Formula	Space group	Theory	Result
YHfRu₂	Fm3̄m	DFT-r2SCAN	cell volume V (16 atoms) 288.2 Å³; volume per atom 18.01 Å³
BaSn₂Ge	I4̄2m	DFT-r2SCAN	volume of the conventional unit cell 946.6 Å³; number of formula units Z 8
IrTe₆Cl₃	R3̄c	r²SCAN+D4	cell volume (hexagonal axes) 1768 Å³; number of formula units Z 6
RbNaMoO4	P3	r²SCANh	volume of the unit cell 241.1 Å³; number of formula units Z 2; volume per atom 17.22 Å³
LaIn₂BiSe₄	P2/m	PET-OMat-S (machine-learned potential)	volume of the conventional unit cell 247.7 Å³; number of atoms in the cell 8; volume per atom 30.97 Å³
K₃LaNd₂O₆	C2/m	DFT-r2SCAN	volume of the unit cell 432.7 Å³; number of formula units Z 2
Cs₄HClBr₂	P2/m	PET-OMAD-S (machine-learned potential)	unit-cell volume (Z = 1) 332.1 Å³
Ca₄AlSn₈	Pmm2	DFT-r2SCAN	cell volume (Z = 1) 362.2 Å³